Computed values

Compound; Space group; Case; Functional; Remark; Result
kyanite (Al₂SiO₅); P1̄; P_Si, site 2i at 0.21 0.7 0.07; r2SCAN with HSE06 band edges; -; PL FWHM (300 K, hole capture, initial charge -1) 1.09 eV
3R-molybdenum(IV) selenide; R3m; Fe_Mo; r2SCAN+rVV10 with HSE06 band edges; -; PL band width W(300 K) for electron capture by the 0 state 0.16 eV
Ga₂MgGeN₄; I4̄2m; C_N; r2SCAN with HSE06 band edges; -; PL FWHM (300 K, hole capture, initial charge -1) 0.47 eV
rubidium cadmium trichloride (RbCdCl₃); Pnma; Ba_Rb; r2SCAN+rVV10 with HSE06 band edges; further charges may be stable; PL FWHM (300 K, hole capture, initial charge 0) 0.65 eV
brownmillerite-type C2A; -; V_Ca; DFT-HSE06; -; PL band width W(300 K) for electron capture by the -1 state 0.73 eV
Cd₂HgTe₂Se; Cmc2₁; Cr_Cd; r2SCAN+rVV10 with HSE06 band edges; -; PL band width W(300 K) for electron capture by the +1 state 0.23 eV
hexagonal GaInO₃; P6₃/mmc; V_Ga; r2SCAN with HSE06 band edges; -; PL FWHM (300 K, hole capture, initial charge -1) 0.52 eV
MgGeN2; I-42d; Mg vacancy; r2SCAN with HSE06 band edges; further charges may be stable; PL band width W(300 K) for electron capture by the -1 state 0.51 eV
double perovskite MgLa₂GeO₆; -; Ni_Mg; r2SCAN with HSE06 band edges; further charges may be stable; PL band width W(300 K) for electron capture by the +2 state 0.65 eV
sphene (calcium titanosilicate); C2/c; Nb_Ti; r2SCAN with HSE06 band edges; further charges may be stable; PL FWHM (300 K, hole capture, initial charge 0) 0.73 eV
Sb2O3; Pccn; interstitial Cu; r2SCAN with HSE06 band edges; -; PL FWHM (300 K, hole capture, initial charge -1) 0.49 eV
α-zirconium(II) iodide; -; Te_I, site 2e at 0.95 0.25 0.65; r2SCAN+rVV10 with HSE06 band edges; -; PL FWHM (300 K, hole capture, initial charge -1) 0.17 eV
Ti₃Y₄GeO₁₄; R3̄m; Ti_Ge; r2SCAN with HSE06 band edges; further charges may be stable; PL band width W(300 K) for electron capture by the +3 state 0.75 eV
BeMgS₂; I4̄2d; V_S; r2SCAN with HSE06 band edges; -; PL FWHM (300 K, hole capture, initial charge +1) 0.65 eV
RuYNaH₆; F4̄3m; Mg_Y; r2SCAN with HSE06 band edges; further charges may be stable; PL band width W(300 K) for electron capture by the 0 state 0.58 eV
3C-SiC; F-43m; Li on Si's site; DFT-HSE06; -; PL FWHM (300 K, hole capture, initial charge -1) 0.40 eV